Compound	Space group	Method	Result
Bi2MoO6	Aea2	DFT-HSE06	volume of the conventional unit cell 515.9 Å³; number of formula units Z 4; volume per atom 14.33 Å³
BePb2Sn2Te5	P4mm	DFT-r2SCAN	volume of the conventional unit cell (10 atoms) 303.1 Å³
PbSb2S4	R-3m	rev-vdW-DF2	volume of the conventional unit cell (hexagonal axes) 521.7 Å³; number of formula units Z 3
GeTaY	P4/nmm	r2SCAN+rVV10	volume of the conventional unit cell (Z = 2) 125.3 Å³; volume per atom 20.89 Å³